crystal, space group, method, remark, result
HgCdBe3Se5, "P21, No. 4", r2SCAN+rVV10, -, volume of the conventional unit cell 419.8 Å³; number of atoms in the cell 20
Ba3PtO4, "I4/mmm, No. 139", PBEsol, -, volume of the conventional unit cell 282.3 Å³; number of atoms in the cell 16
osmium(IV) oxide, "P42/mnm, No. 136", r²SCAN, doubtful, volume of the conventional unit cell (6 atoms) 64.50 Å³; volume per atom 10.75 Å³
LiNi7, "Fm-3m, No. 225", PBEsol, -, volume of the conventional unit cell (32 atoms) 330.4 Å³